DFT results

We ran r2SCAN+SOC on Bi5AgSe8 (#216) and found that its energy separation of the spin-split valence bands is 37 meV and its magnitude of the conduction-band spin splitting is 0.00 meV. We ran r2SCAN+SOC on LaSrKCl6 (#163) and found that its energy separation of the spin-split valence bands is 0.00 meV, its k-linear spin-splitting coefficient of the valence band is 0.00 eV Å, its magnitude of the conduction-band spin splitting is 0.00 meV and its linear spin-splitting coefficient of the conduction band is 0.00 eV Å.